Simulation summary

tetragonal CaZrPt2Al in I-4m2; DFT (PBEsol); unit cell volume (10 atoms): 204.4 Å³; volume per atom: 20.44 Å³
orthorhombic BeCdSeTe in Pmm2; DFT (r2SCAN); volume of the conventional unit cell: 101.8 Å³; number of formula units Z: 1; volume per atom: 25.46 Å³
hexagonal Ca6Ni2Zn3As6 in P-62m; r²SCAN+rVV10; cell volume V: 361.4 Å³; number of formula units Z: 1; volume per atom: 21.26 Å³
CuCr2O7 in C2/c; r²SCAN+U; cell volume (40 atoms): 613.2 Å³
orthorhombic SrCu2GeSe4 in Ama2; hybrid DFT (HSE06); cell volume V (32 atoms): 773.1 Å³; volume per atom: 24.16 Å³
tetragonal W3Mo in P4/nmm; DFT (PBEsol); cell volume: 124.8 Å³; number of formula units Z: 2
C-type Sc2O3; r²SCAN+rVV10; volume of the unit cell (80 atoms): 945.6 Å³; volume per atom: 11.82 Å³
orthorhombic Al2InGaNSb3 in Amm2; hybrid DFT (HSE06); unit cell volume (Z = 2): 439.1 Å³
cubic Y12Co6Te in Im-3; DFT (r2SCAN); unit cell volume (38 atoms): 928.0 Å³
orthorhombic ScAlPAs in Pmn2_1; DFT (PBEsol); cell volume (8 atoms): 177.6 Å³
TaNb5N6 in P-6; DFT (PBEsol); unit cell volume (12 atoms): 134.8 Å³; volume per atom: 11.23 Å³
rhombohedral Pb3Cd2Se2Te3 in R3m; DFT (PBEsol); volume of the conventional unit cell (hexagonal axes): 861.8 Å³; number of atoms in the cell: 30; volume per atom: 28.73 Å³